DFT results

1. Y16Hf15TiO56 (R-3m): r2SCAN meta-GGA unit cell volume (hexagonal axes) 3408 Å³, number of atoms in the cell 264
2. Pb3Br2F4 (P-3m1): HSE06+D3 unit cell volume (Z = 1) 204.2 Å³, volume per atom 22.69 Å³
3. Rb2NaNbSe4 (I-42m): MS1 cell volume V 535.3 Å³, number of atoms in the cell 16, volume per atom 33.45 Å³
4. Sr3ScRhO6 (R-3c): r2SCAN meta-GGA unit cell volume (hexagonal axes, 66 atoms) 895.6 Å³, volume per atom 13.57 Å³
5. Au5Sb (R32): DFT-LDA cell volume (hexagonal axes) 322.5 Å³, number of formula units Z 3, volume per atom 17.91 Å³
6. MnGa4 (Im-3m): DFT (PBEsol) unit cell volume (Z = 2) 167.9 Å³
7. C20H10F6 (C2/c): r²SCAN+rVV10 unit cell volume 1450 Å³, number of formula units Z 4
8. YCoSi2 (Cmcm): r2SCAN meta-GGA volume of the conventional unit cell 257.6 Å³, number of atoms in the cell 16, volume per atom 16.10 Å³
9. Hf6W3PdAu2 (Cmmm): r²SCAN+D3(BJ) unit cell volume (24 atoms) 440.1 Å³
10. KScHf2O6 (Amm2): DFT (PBE) volume of the unit cell 275.1 Å³, number of atoms in the cell 20
11. KMo6S8 (R-3): r2SCAN meta-GGA volume of the unit cell (hexagonal axes) 887.0 Å³, number of atoms in the cell 45, volume per atom 19.71 Å³
12. NdIrInAl3Ga (Fmmm): SevenNet-l3i5 (machine-learned potential) (remark: not the ground state) cell volume V 1114 Å³, number of formula units Z 8
13. BaSrRu2O6 (Imm2): revPBE unit cell volume 263.2 Å³, number of formula units Z 2, volume per atom 13.16 Å³
14. alpha-NaFeO2-type SrHfN2: r2SCAN meta-GGA unit cell volume (hexagonal axes) 171.0 Å³, number of atoms in the cell 12
15. WP2 (Cmc21): MACE-MPA-0 (machine-learned potential) unit cell volume (Z = 4) 175.2 Å³
16. SnGeSc4Se8 (R3m): HSE06 hybrid DFT cell volume (hexagonal axes) 1123 Å³, number of formula units Z 3